Q: What does hybrid DFT (HSE06) give for HfNbTa2Ge2 [Cmcm]?
A: The volume of the conventional unit cell is 424.7 Å³ and the number of atoms in the cell is 24.

Q: What does RPBE give for 4H-carborundum [P6_3mc]?
A: The unit-cell volume (8 atoms) is 85.06 Å³.